With PET-MAD-S 1.6 (machine-learned potential), we obtain for hexagonal Ti4SbN2S (No. 187) a volume of the conventional unit cell (8 atoms) of 106.8 Å³.
Calculations on CsRbC2O2 (Cmcm) with r²SCAN yield a conventional cell volume of 483.5 Å³ and a number of formula units Z of 4.
Calculations on tetragonal CaPb2SnTe4 (No. 123) with MACE-MPA-0 (machine-learned potential) yield a cell volume (8 atoms) of 274.0 Å³.
Calculations on MoRh2Cu (Pmmm) with mBEEF yield a volume of the unit cell (Z = 1) of 53.75 Å³.
Calculations on trigonal ZrTa3W8 (No. 156) with PET-OMat-S (machine-learned potential) yield a unit cell volume of 214.1 Å³ and a number of atoms in the cell of 12.
Calculations on Nb6PdPt (Pm-3) with revTPSS yield a cell volume of 137.8 Å³ and a number of formula units Z of 1.
With PET-OMat-S (machine-learned potential), we obtain for monoclinic WMo5 (No. 10) a volume of the unit cell of 95.12 Å³, a number of formula units Z of 1 and a volume per atom of 15.85 Å³.
With PET-MAD-S 1.6 (machine-learned potential), we obtain for monoclinic Ir4InAlB4 (No. 12) (remark: doubtful: it relaxed to a cell whose proportions differ from the given one's by over 8%) a unit cell volume of 240.8 Å³ and a number of formula units Z of 2.
With r²SCAN, we obtain for orthorhombic PdPtCu14 (No. 38) a volume of the unit cell of 384.6 Å³ and a number of atoms in the cell of 32.
Calculations on tetragonal SnSi2Ge3 (No. 119) with PBEsol yield a cell volume (Z = 2) of 282.9 Å³.
Calculations on Y3PtAg2 (P4/mmm) with r²SCAN yield a unit cell volume of 137.2 Å³ and a number of formula units Z of 1.
Calculations on rhombohedral Sc4RhAu2Ga (No. 166) with PET-MAD-S 1.6 (machine-learned potential) yield a cell volume V (hexagonal axes, 24 atoms) of 445.8 Å³ and a volume per atom of 18.57 Å³.
Calculations on rhombohedral BaAgGe (No. 155) with r²SCAN yield a unit-cell volume (hexagonal axes) of 746.0 Å³ and a number of formula units Z of 9.
With N12, we obtain for tetragonal NaBiS2 (No. 141) a volume of the unit cell (16 atoms) of 378.5 Å³ and a volume per atom of 23.66 Å³.
Calculations on CrB-type LaGa (Cmcm) with r²SCAN+rVV10 yield a unit cell volume of 220.5 Å³, a number of atoms in the cell of 8 and a volume per atom of 27.56 Å³.
With PET-OMat-S (machine-learned potential), we obtain for cubic PtBi (No. 221) a cell volume of 43.63 Å³, a number of formula units Z of 1 and a volume per atom of 21.82 Å³.
Calculations on hexagonal Sr2Ir3Be (No. 194) with r²SCAN yield a unit-cell volume of 219.6 Å³ and a number of formula units Z of 2.
Calculations on rhombohedral SrLi6F8 (No. 148) with r²SCAN yield a unit cell volume (hexagonal axes, 45 atoms) of 471.5 Å³.
With PBE, we obtain for monoclinic Cu2GeS3 (No. 9) a unit cell volume (Z = 4) of 453.4 Å³.
With SevenNet-l3i5 (machine-learned potential), we obtain for orthorhombic Co2InSn2Pb (No. 65) a unit cell volume (Z = 4) of 467.9 Å³.
With r²SCAN, we obtain for orthorhombic Ti2Nb3Al15 (No. 71) a unit cell volume of 628.8 Å³ and a number of atoms in the cell of 40.
With r²SCAN, we obtain for tetragonal VRe8 (No. 139) a unit cell volume of 263.1 Å³ and a number of formula units Z of 2.
Calculations on triclinic CdCrO3(SO4) (No. 2) with r²SCAN yield a unit-cell volume (20 atoms) of 307.6 Å³ and a volume per atom of 15.38 Å³.
Calculations on monoclinic YBi3Se3S3 (No. 12) with r²SCAN+rVV10 yield a unit cell volume (Z = 4) of 1110 Å³.